r2SCAN gives MnScP [#189] (remark: metallic, and in good metals electrons carry most of the heat) a K/G of 1.34, a speed of sound (longitudinal) of 6.98 km s⁻¹, a transverse elastic wave velocity vt of 4.27 km s⁻¹, an average elastic wave velocity vm of 4.71 km s⁻¹, a Debye temperature of 564 K and a minimum phonon thermal conductivity of 1.4 W/m·K. r2SCAN gives Al2Ga5 [#127] (remark: metallic, and in good metals electrons carry most of the heat) a K/G of 4.00, a speed of sound (longitudinal) of 3.97 km s⁻¹, a transverse elastic wave velocity vt of 1.72 km s⁻¹, an average elastic wave velocity vm of 1.94 km s⁻¹, a Debye temperature of 223 K and a minimum phonon thermal conductivity of 0.61 W/m·K.